DFT results

crystal, symmetry, method, result
RuCoLaO₆, P312, DFT-r2SCAN, Curie temperature (Tc) 138 K; mean-field transition temperature TMF 211 K; Weiss constant θ 38 K; spin wave (SW) bandwidth WSW 293 meV
MnMgRbCl₆, C2, r²SCAN+U+rVV10, Curie temperature (Tc) 3.2 K; mean-field transition temperature TMF 7.7 K; Weiss constant θ 7.7 K; spin wave (SW) bandwidth WSW 2.0 meV
Rb₂VO₈P₂, P2₁2₁2₁, r²SCAN+U, Curie temperature (Tc) 0.30 K; mean-field transition temperature TMF 0.95 K; Weiss constant θ 0.95 K; spin wave (SW) bandwidth WSW 0.96 meV; spin-wave stiffness 0.67 meV Å²; exchange stiffness constant 0.00 pJ/m
VCaRbBr₆, P312, r²SCAN+U+rVV10, Curie temperature (Tc) 0.40 K; mean-field transition temperature TMF 0.58 K; Weiss constant θ 0.58 K; spin wave (SW) bandwidth WSW 0.23 meV; spin-wave stiffness 1.0 meV Å²; exchange stiffness constant 0.00 pJ/m